DFT results

- monoclinic BaPd2S4 (space group P21/m, no. 11): r2SCAN rms displacement at 298 K (Ba, a) 0.114 Å, rms displacement at 298 K (Ba, b) 0.124 Å, rms displacement at 298 K (Ba, c) 0.107 Å, rms displacement at 298 K (Pd, a) 0.086 Å, rms displacement at 298 K (Pd, b) 0.086 Å, rms displacement at 298 K (Pd, c) 0.100 Å
- Cmcm BaPd(111) on C2/m Ga4GeO8(001): r2SCAN+rVV10 with HSE06 band edges (remark: this method failed a lab check: a barrier's change between two metals on one substrate) electron barrier 0.83 eV, hole barrier 3.42 eV
- Pm-3m RbCaF3(110) on F-43m BP(110): r2SCAN+rVV10 work of separation 0.97 J/m², shortest distance across 1.48 Å, interface dipole -2.48 eV
- rhombohedral Rb2GeTe3O12 (space group R-3m, no. 166): r2SCAN formation energy -1.43 eV per atom
- MnFe7 (space group I4/mmm): r2SCAN formation energy 0.06 eV per atom
- rhombohedral Mo4S3 (space group R-3m, no. 166): rev-vdW-DF2 density of states within about 0.2 eV of the Fermi level 0.643 states/eV per atom
- orthorhombic BaIn2 (space group Imma, no. 74): r2SCAN calculated band gap 0.00 eV
- tetragonal SrV4O9(100) surface (space group P4/n, no. 85), O termination above VO, from the bulk band edges: HSE06 surface electron affinity 4.17 eV